Computed values

Task: estimate the r²SCAN+rVV10 result for BaGdCuSe3 (space group Cmcm).
Answer: hole mass (along a) 0.46 m_e, hole mass (along c) 1.3 m_e and hole mass (along b) 1.5 m_e

Q: What does r2SCAN give for RbNaScF5 (space group C2/c)?
A: The hole mass (along b) is 12 m_e and the hole mass (at 2° from a) is 17 m_e.

Task: estimate the r²SCAN+U+rVV10 result for V3As2O9 (space group P4bm).
Answer: hole mass (along c) 6.3 m_e

Q: What does r2SCAN give for KAgO2 (space group Pmmm)?
A: The hole mass (along a) is 1.3 m_e, the hole mass (along b) is 1.9 m_e and the hole mass (along c) is 4.0 m_e.

Q: What does r2SCAN give for Ba2CrPaS6 (space group P21/c)?
A: The hole mass (at 7° from the normal to the ab plane) is 1.7 m_e, the hole mass (at 7° from a) is 2.0 m_e and the hole mass (along b) is 2.2 m_e.

Task: estimate the r²SCAN+U result for BaMn3(P2O7)2 (space group P21/c).
Answer: hole mass (along c) 5.4 m_e and hole mass (along b) 9.2 m_e

Q: What does r2SCAN give for NaLuO2 (space group R-3m)?
A: The hole mass (in the ab plane) is 1.4 m_e and the hole mass (along c) is 11 m_e.

Q: What does r²SCAN+rVV10 give for C27H26O5S (space group P1)?
A: The hole mass (along a) is 0.97 m_e.

Task: estimate the r2SCAN result for SnSi(PO4)2 (space group C2/m).
Answer: hole mass (at 5° from c) 2.3 m_e, hole mass (along b) 3.3 m_e and hole mass (at 5° from the normal to the bc plane) 8.7 m_e

Task: estimate the r2SCAN result for thallium molybdate (space group C2).
Answer: hole mass (at 3° from the normal to the bc plane) 1.1 m_e, hole mass (at 3° from c) 1.5 m_e and hole mass (along b) 2.0 m_e

Task: estimate the r²SCAN+rVV10 result for tantalum oxytribromide (space group C2/m).
Answer: hole mass (along b) 0.67 m_e, hole mass (at 12° from [101]) 9.7 m_e and hole mass (at 3° from [10−1]) 14 m_e

Task: estimate the r²SCAN+rVV10 result for Cs3VO3Se (space group P21/m).
Answer: hole mass (along b) 3.8 m_e and hole mass (along a) 12 m_e

Task: estimate the r²SCAN+rVV10 result for GaHTe (space group Cm).
Answer: hole mass (at 20° from the normal to the ab plane) 1.6 m_e, hole mass (along b) 2.2 m_e and hole mass (at 20° from a) 2.3 m_e

Q: What does r²SCAN+rVV10 give for C3H6N4O5 (space group P21/c)?
A: The hole mass (at 15° from c) is 11 m_e, the hole mass (along b) is 25 m_e and the hole mass (at 15° from the normal to the bc plane) is 28 m_e.

Q: What does r2SCAN give for BaSi2-type barium digermanide?
A: The hole mass (along a) is 0.32 m_e, the hole mass (along c) is 0.74 m_e and the hole mass (along b) is 0.83 m_e.

Task: estimate the r²SCAN+rVV10 result for C17H13NO3 (space group P-1).
Answer: hole mass (at 4° from [1−1−1]) 4.1 m_e and hole mass (at 6° from [11−1]) 18 m_e